Calculated properties

GGA-PBEsol gives Ru3Ag2Ni7 in P3m1 a unit cell volume of 148.2 Å³ and a number of formula units Z of 1.
r²SCAN gives SnZn<sub>2</sub>GeN<sub>4</sub> in Pmn2<sub>1</sub>, No. 31 a unit cell volume of 197.3 Å³ and a number of formula units Z of 2.
r2SCAN+rVV10 predicts that N<sub>2</sub>H<sub>8</sub>K<sub>10</sub>LiZn<sub>6</sub>RhF<sub>28</sub> in P1, No. 1 has a unit-cell volume (56 atoms) of 688.2 Å³ and a volume per atom of 12.29 Å³.
HSEsol gives AlSr<sub>3</sub>O in Pm-3m, No. 221 a unit-cell volume (5 atoms) of 135.0 Å³ and a volume per atom of 26.99 Å³.
vdW-DF3-opt1 predicts that InCdIr<sub>4</sub>Sr<sub>4</sub>Si<sub>2</sub> in I4mm, No. 107 has a unit-cell volume of 566.0 Å³ and a number of atoms in the cell of 24.
r2SCAN+rVV10 predicts that C<sub>5</sub>H<sub>4</sub>O<sub>2</sub> in Pna2<sub>1</sub>, No. 33 has a conventional cell volume (Z = 4) of 417.6 Å³.
PET-MAD-S 1.6 (machine-learned potential) predicts that wurtzite mercuric selenide has a unit cell volume (4 atoms) of 119.2 Å³.
PET-OMat-S (machine-learned potential) predicts that CsCl-type FeV has a unit cell volume of 23.83 Å³, a number of formula units Z of 1 and a volume per atom of 11.91 Å³.
r2SCAN+rVV10 gives Ba(OH)At in Pnma a conventional cell volume of 414.6 Å³ and a number of atoms in the cell of 16.
DFT-LDA gives Ta<sub>6</sub>CN<sub>2</sub> in P312, No. 149 a cell volume V (Z = 1) of 117.6 Å³.
GGA-PBE predicts that TaTlS<sub>3</sub> in Pnma, No. 62 has a unit cell volume (20 atoms) of 490.8 Å³ and a volume per atom of 24.54 Å³.
OFR2 gives chalcopyrite AgGaS2 in I-42d a volume of the conventional unit cell of 338.7 Å³ and a number of atoms in the cell of 16.
GGA-PBE gives InN (indium(III) nitride) a cell volume V (4 atoms) of 63.91 Å³ and a volume per atom of 15.98 Å³.
HSE gives LiNbO3-type ZnSnO3 in R3c a volume of the unit cell (hexagonal axes) of 338.2 Å³ and a number of formula units Z of 6.
PET-MAD-S 1.6 (machine-learned potential) gives Ti<sub>3</sub>NbO<sub>8</sub> in C2/m, No. 12 a unit cell volume (Z = 2) of 258.8 Å³.
rev-vdW-DF2 gives LuHBrI in P3m1, No. 156 a conventional cell volume of 368.7 Å³ and a number of formula units Z of 4.